Hf2IrSi2 (space group P4/mbm), +4.5% shear strain between [100] and [001] by MS-B86bl -> calculated energy band gap 0.0 eV
ZrHf2N (space group #65), under uniaxial strain of +2.4% in the [010] direction by DFT (PBEsol) -> calculated energy band gap 0.0 eV